DFT results

- Ba2La2Te3S (space group Cm): r2SCAN Te–neighbour distance averaged over the 6 closest atoms 3.357 Å, S–neighbour distance averaged over the 6 closest atoms 3.142 Å